SnCoMn in I4mm, #107; r2SCAN; unit cell volume 93.42 Å³; number of atoms in the cell 6
cubic strontium dichloride; r2SCAN+D3(BJ); unit cell volume 336.5 Å³; number of atoms in the cell 12; volume per atom 28.04 Å³
RhMgRbH₆ in F-43m, #216; r2SCAN+SOC; unit cell volume (Z = 4) 415.8 Å³
RhFe₂ in Fd-3m, #227; HSE06; unit cell volume 315.9 Å³; number of atoms in the cell 24
VMn₃Ag₂O₈ in P31c, #159; PBE+U; unit cell volume 339.9 Å³; number of atoms in the cell 28
luzonite-type GaIn₃As₄ in P-43m, #215; r2SCAN+rVV10; unit cell volume 213.1 Å³; number of formula units Z 1
AuCuH₂S₂ in P2/c, #13; r2SCAN+D4; unit cell volume 190.2 Å³; number of formula units Z 2; volume per atom 15.85 Å³
N2Se3O in Cc; r2SCAN+D3(BJ); unit cell volume (Z = 4) 467.5 Å³